DFT results

CdHg$_2$MgTe$_4$ (I$\bar{4}$2m), substitutional lanthanum impurity at the mercury site (La$_{Hg}$) by r2SCAN+rVV10 with HSE06 band edges => ε(1+/0) − E$_v$ 1.11 eV, E$_c$ − ε(1+/0) 0.01 eV
C$_9$H$_{10}$ClNO$_5$S (P$\bar{1}$) by r2SCAN+rVV10 => average QTAIM atomic volume of C 9.6 Å3, average QTAIM atomic volume of H 5.3 Å3, average QTAIM atomic volume of O 16.6 Å3, average QTAIM atomic volume of N 6.7 Å3, average QTAIM atomic volume of S 15.9 Å3, average QTAIM atomic volume of Cl 27.6 Å3
VGaO$_4$ (C2/m), substitutional cobalt impurity at the gallium site (Co$_{Ga}$), in the growth that favours it most by r2SCAN with HSE06 band edges (remark: further charges may be stable) => formation energy E$_f$ of the defect with charge +3 for a Fermi level at the top of the valence band -2.44 eV, formation energy E$_f$ of the defect with charge +2 for a Fermi level at the top of the valence band -1.77 eV, formation energy E$_f$ of the defect with charge +1 for a Fermi level at the top of the valence band -1.00 eV, formation energy E$_f$ of the defect with charge 0 for a Fermi level at the top of the valence band 0.29 eV, formation energy E$_f$ of the defect with charge -1 for a Fermi level at the top of the valence band 2.76 eV
CuPt$_3$Ca$_2$Si$_4$ (P$\bar{4}$m2) by r2SCAN meta-GGA => elastic modulus c$_{11}$ 197 GPa, elastic modulus c$_{12}$ 70.0 GPa, elastic modulus c$_{13}$ 112 GPa, elastic modulus c$_{33}$ 204 GPa, elastic modulus c$_{44}$ 55.2 GPa, elastic modulus c$_{66}$ 28.7 GPa
ordered Mg$_{0.5}$Zn$_{0.5}$Se (Cm), selenium interstitial (Se$_{i}$), in the growth that favours it most by r2SCAN+rVV10 with HSE06 band edges => defect formation energy at mid-gap 1.70 eV
P$\bar{4}$m2 InGaAs$_2$ (100) [zincblende (110)]/F$\bar{4}$3m ZnTe (110) junction by r2SCAN+rVV10 => interfacial separation energy per unit area 1.16 J m-2, shortest cross-interface distance d$_{min}$ 2.42 Å, interface dipole Δ 0.09 eV
La$_2$CaB$_{10}$O$_{19}$ (C2), at 300 K by r2SCAN meta-GGA => ω at 50% κ$_{ph}$ accumulation 70 cm^-1, ω at 90% κ$_{ph}$ accumulation 247 cm^-1
Pb2(HF2)(PF6)F2 (P-1) by r2SCAN and r2SCAN+rVV10 => wavenumber of the highest-lying longitudinal polar phonon 1625 cm^-1